Computed values

Within PBEsol, ordered Pb3Hg0.5Zn0.5Se4 in P2/m (remark: doubtful: it includes the strain energy of another functional's geometry) is found to have a formation energy from the elements of -0.42 eV atom⁻¹.
Within r2SCAN, PtAu8In in Cmmm is found to have a formation energy from the elements of -0.09 eV atom⁻¹.